Simulation summary

At the hybrid DFT (HSE06) level, tetragonal Mn3PtAs in P-4m2 shows an enthalpy of formation of -0.18 eV per atom.
At the r²SCAN+rVV10 with HSE06 band edges level, the cubic SrO(100)/hexagonal GaS(0001) interface shows a valence band offset ΔE_v (positive if lower in GaS) of 0.87 eV and a conduction band offset ΔE_c (positive if lower in GaS) of 3.37 eV.